DFT results

r2SCAN run on rhombohedral VWC2 [R-3m, #166] finished: unit-cell volume (hexagonal axes) = 116.2 Å³, number of atoms in the cell = 12, volume per atom = 9.686 Å³
rev-vdW-DF2 run on hexagonal SbVS4 [P-6m2, #187] finished: unit-cell volume (6 atoms) = 119.6 Å³
r2SCAN run on tetragonal AlTa4P [P4/mcc, #124] finished: unit-cell volume = 194.9 Å³, number of formula units Z = 2, volume per atom = 16.24 Å³
PBEsol run on delta1-MoN finished: unit-cell volume = 19.75 Å³, number of atoms in the cell = 2
r2SCAN run on B2 RhSc [Pm-3m, #221] finished: unit-cell volume = 33.08 Å³, number of atoms in the cell = 2
PET-OMat-S (machine-learned potential) run on InAl3As3Sb [P3m1] finished: unit-cell volume = 213.1 Å³, number of atoms in the cell = 8
MACE-MPA-0 (machine-learned potential) run on Nb2TiVO8 [Cm] finished: unit-cell volume = 323.3 Å³, number of formula units Z = 2, volume per atom = 13.47 Å³
r2SCAN+U run on rhombohedral CoBe2CuO4 [R3m, #160] finished: unit-cell volume (hexagonal axes, 24 atoms) = 199.2 Å³
r2SCAN+rVV10 run on orthorhombic AlSbTe [Pnma, #62] finished: unit-cell volume (12 atoms) = 370.6 Å³
BEEF-vdW run on monoclinic SnPb3Se2S2 [C2/m, #12] finished: unit-cell volume (16 atoms) = 460.9 Å³, volume per atom = 28.81 Å³
PET-OMat-S (machine-learned potential) run on orthorhombic PdFe3 [Cmmm, #65] finished: unit-cell volume = 102.8 Å³, number of formula units Z = 2, volume per atom = 12.84 Å³
r2SCAN run on orthorhombic AlPt8Pd4Ni [Amm2, #38] finished: unit-cell volume (28 atoms) = 413.3 Å³
r2SCAN run on hexagonal HfBaAs2 [P63/mmc, #194] finished: unit-cell volume = 211.2 Å³, number of atoms in the cell = 8
r2SCAN run on monoclinic Au3CuPd [Cm, #8] finished: unit-cell volume = 158.7 Å³, number of atoms in the cell = 10
LDA run on monoclinic Zn2CdMgSeS3 [Cm, #8] finished: unit-cell volume = 347.8 Å³, number of formula units Z = 2
PET-OMat-S (machine-learned potential) run on orthorhombic Bi2Sc4AsTe [Cmmm, #65] finished: unit-cell volume = 405.0 Å³, number of atoms in the cell = 16
r2SCAN run on hexagonal ordered Cd0.75Zn0.25Cr2S4 [P63mc, #186] finished: unit-cell volume (56 atoms) = 1064 Å³
AM05 run on trigonal Rb3Sb2Br9 [P-3m1, #164] finished: unit-cell volume (14 atoms) = 537.3 Å³
TM run on rhombohedral SrSe [R3m, #160] finished: unit-cell volume (hexagonal axes) = 367.4 Å³, number of formula units Z = 6, volume per atom = 30.61 Å³
LDA run on hexagonal BiCo [P63/mmc, #194] finished: unit-cell volume = 69.77 Å³, number of atoms in the cell = 4
r2SCAN run on antifluorite Na2Se finished: unit-cell volume = 311.6 Å³, number of atoms in the cell = 12
PBEsol run on trigonal CuTi4P3 [P-31m, #162] finished: unit-cell volume = 221.3 Å³, number of atoms in the cell = 16
PBE run on VNbC2 [P-6] finished: unit-cell volume = 131.2 Å³, number of formula units Z = 3
PBEsol run on trigonal Pb2BaN2 [P-3m1, #164] finished: unit-cell volume (Z = 1) = 107.5 Å³